Simulation summary

| Compound | Symmetry | Functional | Remark | Result |
|---|---|---|---|---|
| TiZr14Hf | Amm2, orthorhombic | r2SCAN | - | conventional cell volume 735.0 Å³; number of formula units Z 2 |
| SrSO | Imm2, orthorhombic | MACE-MPA-0 (machine-learned potential) | doubtful: it relaxed to a cell whose proportions differ from the given one's by over 8% | unit cell volume (Z = 2) 131.2 Å³; volume per atom 21.86 Å³ |
| AlAgCu2 | P2/m | SevenNet-l3i5 (machine-learned potential) | - | cell volume (Z = 1) 56.76 Å³ |
| La2Sc3Ni5 | P4/nmm | r2SCAN | - | unit-cell volume (Z = 2) 369.8 Å³; volume per atom 18.49 Å³ |
| CoUBa2O6 | Fm-3m, cubic | PBEsol | - | volume of the unit cell (Z = 4) 565.4 Å³; volume per atom 14.13 Å³ |
| C5H6F6O2 | P1, triclinic | r²SCAN+rVV10 | - | cell volume V 346.9 Å³; number of atoms in the cell 38 |
| GaAl2N3 | C2/m | r2SCAN | - | volume of the conventional unit cell (Z = 4) 207.0 Å³ |
| K2Pt4SeS5 | Cm | r2SCAN | - | unit cell volume 565.9 Å³; number of formula units Z 2 |